Simulation summary

Rb2TaO4H (Cm); DFT (r2SCAN); cell volume (Z = 2): 236.8 Å³